Simulation summary

Within DFT (r2SCAN), a random solid solution of Co1.5Rh0.5Si (Pnma, orthorhombic) is found to have an average sphere-integrated spin moment magnitude per Co atom of 1.04 Bohr magnetons and an average sphere-integrated spin moment magnitude per Rh atom of 0.13 Bohr magnetons.

strontium stannate (Imma, orthorhombic) (+2.4% [010] uniaxial strain) was studied in hybrid DFT (HSE06) (remark: doubtful), where its reciprocal of the direction-averaged inverse hole effective mass equals 1.610 m0.

Within hybrid DFT (HSE06), K2LiZn3F12 (R-3m, rhombohedral) is found to have a maximum absolute local magnetic moment on Zn (atomic-sphere integration) of 0.31 Bohr magnetons and a maximum absolute local magnetic moment on F (atomic-sphere integration) of 0.24 Bohr magnetons.

Y2Ni3Ge (R-3m) was studied in DFT (r2SCAN), where its Vzz at the Ge nucleus equals 4.06 ×10²¹ V/m², its (Vxx − Vyy)/Vzz at the Ge site equals 0.00, its abs(CQ) for Ge equals 19.2 MHz and its highest pure quadrupole resonance frequency of germanium equals 3.21 MHz.

Within DFT (r2SCAN), NbPd14Au (P4/mmm, tetragonal) is found to have a Vzz at the Nb nucleus of -2.95 ×10²¹ V/m², a (Vxx − Vyy)/Vzz at the Nb site of 0.00, an abs(CQ) for Nb of 22.8 MHz and a highest pure quadrupole resonance frequency of niobium of 3.80 MHz.

Within r2SCAN+rVV10, Ba3ScSb3 (P21/c, monoclinic) is found to have a C46 of 0.7 GPa.

Within DFT (r2SCAN), BaCrN3(001) (P21/m, monoclinic) (N termination above N and Ba) is found to have an isotropic surface stress f (tensile positive) of 0.6 N/m.

Within r2SCAN+rVV10, CuAl2(110) on top of Cu3Al(001) is found to have an ideal work of separation of 2.90 J m⁻², a shortest interfacial contact distance of 2.43 Å and a Φ(CuAl2) − Φ(Cu3Al) of -0.40 eV.

wurtzite SiGe (P63mc) (+2.4% biaxial strain in the (0001) plane, other dimensions held) was studied in Tersoff (force field), where its strain energy Es equals 15.84 meV per atom and its mean in-plane stress (negative in compression) equals 4.719 GPa.

Within r2SCAN + spin-orbit coupling, p-type conduction in NZP-type SrTi4(PO4)6 (remark: The holes are so heavy that they may hop rather than move in bands, which the calculation assumes) is found to have a Seebeck coefficient at 300 K and a carrier concentration of 1e+18 cm⁻³ of 785 μV/K, a Seebeck coefficient at 300 K and a carrier concentration of 1e+19 cm⁻³ of 586 μV/K, a Seebeck coefficient at 300 K and a carrier concentration of 1e+20 cm⁻³ of 388 μV/K and a Seebeck coefficient at 300 K and a carrier concentration of 1e+21 cm⁻³ of 184 μV/K.

Within r2SCAN+rVV10, a-AgSbSe (atomic ratio Ag:Sb:Se = 7:25:68) (remark: a learned potential made the glass; its conductivities tend to be high) is found to have a Cahill minimum lattice thermal conductivity at 300 K of 0.28 W/(m·K), a Cahill-Pohl minimum thermal conductivity at high temperature of 0.29 W/(m·K), a longitudinal sound speed cL of 2.36 km s⁻¹ and a transverse speed of sound of 1.26 km s⁻¹.

TiTaNiPt (P4mm, tetragonal) was studied in DFT (r2SCAN), where its Ti 3d PDOS per atom integrated over occupied states equals 2.9, its occupied Ti 3d band center relative to the Fermi level equals -1.96 eV, its Ta 5d PDOS per atom integrated over occupied states equals 4.0, its occupied Ta 5d band center relative to the Fermi level equals -2.33 eV, its Ni 3d PDOS per atom integrated over occupied states equals 8.8 and its occupied Ni 3d band center relative to the Fermi level equals -1.98 eV.

Within DFT (r2SCAN), Hf2CrNi (P4/mmm) is found to have a net magnetization of 0.27 T and a degree of spin polarisation at the Fermi energy of -8 %.

Ge3Si (P-4m2, tetragonal) was studied in DFT (r2SCAN), where its Ge 4s PDOS per atom integrated over occupied states equals 1.3, its occupied Ge 4s band center relative to the valence band maximum equals -9.37 eV, its Ge 4p PDOS per atom integrated over occupied states equals 2.7, its occupied Ge 4p band center relative to the valence band maximum equals -3.76 eV, its Si 3p PDOS per atom integrated over occupied states equals 2.7 and its occupied Si 3p band center relative to the valence band maximum equals -3.95 eV.

Li2HP3O9 (P1) was studied in DFT (r2SCAN), where its splitting of the top two valence bands equals 0.01 eV.

Within r2SCAN+rVV10, Ag3Au2Br8 (P-1) is found to have a volume per atom of 27 Å³ per atom.

3R-copper aluminum oxide was studied in r2SCANh, where its computed minimum direct band gap equals 3.67 eV, its density ρ equals 5.17 g cm⁻³ and its E_hull (compound itself excluded from the hull) equals -33 meV per atom. In the lab, CuAlO2 (R-3m) shows a density of 5.104 g/cm³ (rhombohedral, X-ray).

ScTi2N3 (P-3m1, trigonal) (double counting: following, bands: r2scan, kelvin: 600, wavelength: 633) was studied in r2SCAN+DMFT at 600 K with no U on the anions, paramagnetic, from the conductivity under 0.5 eV, where its DMFT plasma frequency from the optical conductivity below 0.5 eV equals 5.41 eV.

osmium ditelluride (Pa-3, cubic) was studied in DFT (r2SCAN), where its average Os Bader charge equals -0.18 e and its average Te Bader charge equals 0.09 e.

Within DFT (r2SCAN), HfZrNi6 (P63/mmc, hexagonal) is found to have a volume-normalised absorption cross-section of a small spherical particle in water over 400–700 nm of 7.9 μm²/μm³ and a volume-normalised absorption cross-section of a small spherical particle in water over 700–1350 nm of 2.0 μm²/μm³.

Within DFT (r2SCAN), SrGa (Cmcm, orthorhombic) is found to have an abs(CQ) for Ga of 13.9 MHz and a highest pure quadrupole resonance frequency of gallium of 6.95 MHz.

Within DFT (PBEsol), TiFeAl(130) (Cmcm, orthorhombic) is found to have a surface energy σ of 2.2 J m⁻².

the Fe2O3(0001)/Mg4Nb2O9(0001) interface was studied in r2SCAN+rVV10 with HSE06 band edges, where its valence band lineup (Fe2O3 measured from Mg4Nb2O9) equals 1.13 eV and its conduction band lineup (Fe2O3 measured from Mg4Nb2O9) equals -0.676 eV.

A substitutional Be impurity at the Ga site neighboring a substitutional S impurity at the O site in beta-gallium oxide was studied in hybrid DFT (HSE06) (remark: S_O(+4) may not be converged; the host may rearrange around S_O(+4)), where its E_bind (energy cost of separating the pair) for (Be_{Ga}–S_{O})••• formed from Be_{Ga}′ + S_{O}•••• equals 2.72 eV.

Within r2SCAN+rVV10, a-SnSbSe (atomic ratio Sn:Sb:Se = 9:16:75) (remark: a learned potential made the glass; this method failed its lab check; its conductivities tend to be low) is found to have a thermal conductivity (Allen-Feldman, 300 K) of 0.146 W/(m·K) and a thermal diffusivity at 300 K of 0.111 mm²/s.

hexagonal graphite (carbon) was studied in r2SCAN+rVV10, where its density ρ equals 2.29 g cm⁻³, its E_hull (compound itself excluded from the hull) equals 0 meV per atom, its atomisation energy per atom equals 7.71 eV atom⁻¹ and its density of states at the Fermi level equals 0.00 per eV per atom. Measurements on it find a density of 3.52 g/cm³ (hexagonal diamond (lonsdaleite, 2H), theoretical density from lattice constants) and a cohesive energy of 7.36 eV per atom (graphite).

Within hybrid DFT (HSE06), Li2InBS4 (I-4, tetragonal) is found to have a volume per atom of 19 Å³ per atom.

A substitutional vanadium impurity at the Al site in wurtzite aluminum arsenide (P63mc, hexagonal) was studied in r2SCAN with HSE06 band edges, where its E_ZPL (hole capture, initial charge -1) equals 1.71 eV, its lattice relaxation energy for hole capture by the -1 charge state equals 0.16 eV, its average vibrational quantum for hole capture by a center of charge -1 equals 30 meV, its lower bound on the electron–phonon coupling strength (Huang–Rhys S) for hole capture at defect charge -1 equals 5.4, its classical hole capture barrier (q = -1) equals 3.66 eV and its vertical emission energy for radiative hole capture by the -1 state equals 1.54 eV.

Within DFT (r2SCAN), Li3VS3Se (R3m, rhombohedral) is found to have a heat of formation of -1.2 eV atom⁻¹.

CaCuAuGa2 (I-4m2, tetragonal) was studied in DFT (r2SCAN), where its bare intraband plasma frequency ħω_p equals 6.52 eV, its minimum unscreened plasma energy over polarizations equals 6.43 eV, its position of the lowest plasmon resonance equals 12.61 eV, its −ε1/ε2 at 633 nm equals 1.1, its solar energy absorption of an opaque layer equals 28 % and its visible light transmission (VLT) through a 10 nm film equals 38 %.

cesium tetrabromozincate (P21/m, monoclinic) was studied in r2SCAN+rVV10, where its splitting of the top two valence bands equals 0.01 eV.

a-SnGeSiS (atomic ratio Sn:Ge:Si:S = 9:50:11:30) was studied in r2SCAN+rVV10 (remark: a learned potential made the glass; its conductivities tend to be high), where its Cahill minimum lattice thermal conductivity at 300 K equals 0.57 W/(m·K), its Cahill-Pohl minimum thermal conductivity at high temperature equals 0.60 W/(m·K), its longitudinal sound speed cL equals 4.12 km s⁻¹ and its transverse speed of sound equals 2.38 km s⁻¹.